Simulation summary

Calculations on LaSbP₂ (Cm, monoclinic) with BEEF-vdW (remark: doubtful) yield a calculated energy of the lowest unoccupied state relative to the highest occupied state of 0.158 eV.
With r²SCAN, we obtain for MgNi2Si (Pnma) an unscreened Drude plasma energy of 3.60 eV, a smallest principal Drude plasma energy ħω_p of 2.89 eV, a lowest plasmon energy of 18.26 eV, a −ε′/ε″ (633 nm) of 0.25, a solar absorptivity of the opaque material of 42 % and a T_lum (film thickness 10 nm) of 31 %.
With r²SCAN, we obtain for Ti₅Ir₆Al (Immm, orthorhombic) a maximum ρλ over the transport axes of 54.0 ×10⁻¹⁶ Ω m².
With r²SCAN, we obtain for the (110) surface of ZrRh2Pt (P4/mmm) a γ_surf of 2.49 J m-2.
With LAK, we obtain for Ta₃Cr₅ (P4/mmm, tetragonal) (keeping the V₃Cr₅ lattice) a D(E) averaged from about 0.2 eV below to about 0.2 eV above EF of 0.506 states/eV per atom.
Calculations on Tl₃(CO₃)F (P6₃/m, hexagonal) with r²SCAN yield a mean Tl Bader volume of 28.2 Å3, a mean C Bader volume of 3.5 Å3, a mean O Bader volume of 15.0 Å3 and a mean F Bader volume of 13.7 Å3.
With r2SCAN+U, we obtain for Nb2MoO6 (C2/m) a main component Vzz of the EFG tensor at Nb of 7.67 ×10²¹ V/m², a (Vxx − Vyy)/Vzz at the Nb site of 0.62, a magnitude of the Nb quadrupole coupling constant of 59.3 MHz, a highest-frequency Nb NQR line of 9.57 MHz, a main component Vzz of the EFG tensor at Mo of 5.14 ×10²¹ V/m² and a (Vxx − Vyy)/Vzz at the Mo site of 0.73.
Calculations on scheelite RbRuO₄ with r²SCAN yield a n(Rb 4p) per atom summed over filled states of 6.0, an occupied Rb 4p band center relative to the valence band maximum of -9.94 eV, a n(Ru 4d) per atom summed over filled states of 5.2, an occupied Ru 4d band center relative to the valence band maximum of -6.78 eV, a n(O 2p) per atom summed over filled states of 4.7 and an occupied O 2p band center relative to the valence band maximum of -4.04 eV.
With r²SCAN, we obtain for Ba₂Zn₄GaSn₃ (P4̄m2, tetragonal) a Ba 5d PDOS at EF (states/eV/Ba atom) of 0.31, a Zn 3d PDOS at EF (states/eV/Zn atom) of 0.011, a Ga 4s PDOS at EF (states/eV/Ga atom) of 0.099, a Ga 4p PDOS at EF (states/eV/Ga atom) of 0.50, a Sn 5s PDOS at EF (states/eV/Sn atom) of 0.025 and a Sn 5p PDOS at EF (states/eV/Sn atom) of 0.43.
Calculations on BaBi₃O₄SeI (P4/nmm, tetragonal) with r²SCAN yield a formation energy per atom of -1.50 eV/atom.
Calculations on LiVF₄ (P2/c, monoclinic) with HSE06 yield a calculated smallest direct gap of 3.61 eV.
With r²SCAN, we obtain for Sr3GaAlSi2 (Imm2) a DOS at the Fermi level of 0.27 per eV per atom.
With r2SCAN with HSE06 band edges, we obtain for zinc-site iron in cubic zinc monoselenide a photoluminescence linewidth at 300 K for recombination of a conduction-band electron with the defect in charge state +1 of 0.26 eV.
Calculations on RbFe₂Se₃ (Cmcm, orthorhombic) with r2SCAN+rVV10 yield a formation energy per atom of -0.79 eV/atom.
Calculations on Zr2VMn (R-3m) with SevenNet-l3i5 (machine-learned potential) yield a formation energy per atom of 0.11 eV/atom.
With r²SCAN, we obtain for zirconium-site lanthanum next to zirconium-site yttrium in zircon-type ZrSiO₄ a transition level ε(-2/-1) measured from the VBM of 0.45 eV.
With HSE06, we obtain for H migration by the interstitial mechanism in SiGe (ordered zinc-blende, charge +1) a 3D migration barrier of 0.63 eV.
Calculations on the (011̄5) PbZnIn₂O₆ surface (R3, rhombohedral) with r²SCAN (remark: may be polar) yield a γ_surf of 1.20 J m-2.
With a learned potential, on a structure that the potential relaxed and DFT didn't, we obtain for Ca2CuAlO4 (P4/mmm) a volume of the MLFF-optimized structure without DFT optimization of 12.59 Å3/atom, a formation energy from a machine-learning potential on its own relaxed structure without DFT relaxation of -2.792 eV/atom and a machine-learned force field energy above the hull of competing phases (MLFF-optimised geometry, not optimised by DFT) of 70 meV per atom.
With r²SCAN, we obtain for CaScAu₄Al₂ (R3̄m, rhombohedral) a Fermi-level DOS including spin-orbit effects of 0.36 per eV per atom.
Calculations on osmium-189 Mössbauer spectra of hexagonal Laves phase LuOs₂ with r²SCAN yield a mean IS (rel. to Ir-189 source) of -1.36 mm/s.
With PET-OMAD-S (machine-learned potential), we obtain for Y2Pt3PdSn2 (P3m1) a wavenumber of the lowest-lying optical phonon at the Brillouin zone centre (negative if imaginary) of 61.55 cm-1.
With r2SCAN+rVV10, we obtain for Bi8Se7 (P-3m1) a modulus of rigidity of 19 GPa and a Young's modulus of 48 GPa.
With rev-vdW-DF2, we obtain for a two-dimensional structure of AgSbGa₂S₅ (P3m1, trigonal) (2-layer stack) a cleavage energy Ecl of 0.30 J m-2.